First-principles data

The Mössbauer signal from 121Sb nuclei in GeSbS (Pnna) was studied in r2SCAN+rVV10, where its Sb isomer shift relative to InSb equals -2.40 mm/s, its Mössbauer quadrupole coupling of antimony equals 8.48 mm/s, its Sb-site V_zz equals -19.3 ×10²¹ V/m² and its Sb-site field-gradient asymmetry parameter equals 0.24.